First-principles data

Crystal	Space group	Method	Shear elastic modulus [GPa]	E [GPa]	Lateral contraction ratio ν	ρ_calc [g/cm³]	Hydrostatic bulk modulus [GPa]	Elastic anisotropy index Aᵁ
MgMnS4Zn2	I-42m	r2SCAN	25.7	68.5	0.33	3.36	69.0	0.93